{"formula": "Au₃Ga₃Se₄Te₂", "case": "sheet, lattice fixed to that of In₃Ga₃Se₄Te₂", "xc": "r2SCAN", "density of states within about 0.2 eV of the Fermi energy [states/eV per atom]": 0.263}
{"formula": "β-Ga₀.₅Al₁.₅O₃/β-Ga₂O₃ interface on β-Al₀.₅Ga₁.₅O₃(010)", "xc": "a dielectric-dependent hybrid+SOC", "remark": "this method failed a lab check: barrier for holes", "valence-band offset (β-Ga0.5Al1.5O3 minus β-Ga2O3) [eV]": -0.135}
{"formula": "hexagonal potassium nonachlorodimolybdate(III) (K₃Mo₂Cl₉)", "sg": "P6₃/m", "case": "(20-21) surface", "xc": "r²SCAN+U+rVV10", "surface energy σ [J/m2]": 0.20}
{"formula": "trigonal CeSiBO₅", "sg": "P3₁", "xc": "r²SCAN+U", "bulk modulus B0 [GPa]": 156}